Simulation summary

PET-MAD-S 1.6 (machine-learned potential) run on Ga2AlN2As in P3m1 finished: unit-cell volume (6 atoms) = 85.30 Å³